Computed values

DFT-r2SCAN run on LaNi2Ir (R-3m) finished: elastic modulus c11 = 273 GPa, elastic modulus c12 = 102 GPa, elastic modulus c13 = 55.4 GPa, elastic modulus c33 = 182 GPa, elastic modulus c44 = 10.0 GPa, elastic modulus c14 = 4.8 GPa
PBEsol+DMFT run on FePd2Cu (P4/mmm), +1.5% uniaxial strain along [001] finished: theoretical energy band gap = 0.00 eV
DFT-r2SCAN run on Pb3 Th1 (Pm-3m) finished: bulk modulus B = 64 GPa
HISS run on cubic perovskite KNbO3, under uniaxial strain of -1% in the [001] direction finished: theoretical energy band gap = 3.54 eV
r2SCAN with HSE06 band edges run on IrSi on Si(001), with segregated Ge (remark: this method failed its lab check) finished: n-type SBH = 0.65 eV, p-type SBH = 0.47 eV
DFT-r2SCAN run on As1 C4 Hf1 Ta4 (P6_3/mmc) finished: magnetic moment = 0.00 μB/atom
r2SCAN+rVV10 run on S27 Sb17 (P1) finished: V/N = 24.7 Å³/atom
DFT-r2SCAN run on Ba2 In3 Sn1 Zn4 (C222), cobalt-on-zinc substitution (Co_Zn) (site 2 of 3), 1 of 12 replaced finished: density of states within about 0.4 eV of the Fermi energy = 0.423 states/eV per atom, spin polarisation in the vicinity of the Fermi level = -0.53 %, largest atomic spin magnetic moment = 1.969 Bohr magnetons